Simulation summary

compound & symmetry & functional & result \\
\hline
intermetallic Ca6LaZn2 & C2/m, no. 12 & r²SCAN & states at the Fermi level per eV per atom of its element (Ca 3d) 0.70; states at the Fermi level per eV per atom of its element (La 5d) 1.27; states at the Fermi level per eV per atom of its element (La 4f) 0.15; states at the Fermi level per eV per atom of its element (Zn 3d) 0.009 \\
magnesium nickel antimonide MgNi4Sb & F-43m, no. 216 & r²SCAN & states at the Fermi level per eV per atom of its element (Ni 3d) 0.83; states at the Fermi level per eV per atom of its element (Sb 5s) 0.059; states at the Fermi level per eV per atom of its element (Sb 5p) 0.44 \\
cesium yttrium indium telluride CsYInTe3 & P2_1/m, no. 11 & r2SCAN+rVV10 & states at the Fermi level per eV per atom of its element (Y 4d) 0.079; states at the Fermi level per eV per atom of its element (In 5s) 0.28; states at the Fermi level per eV per atom of its element (In 5p) 0.30; states at the Fermi level per eV per atom of its element (Te 5s) 0.003; states at the Fermi level per eV per atom of its element (Te 5p) 0.50 \\
AlB2-type scandium diboride & - & r²SCAN & states at the Fermi level per eV per atom of its element (Sc 3d) 0.58; states at the Fermi level per eV per atom of its element (B 2p) 0.12 \\